EuTl$_{2}$ (space group No. 194) by r2SCAN → unit cell volume (Z = 2) 180.1 Å³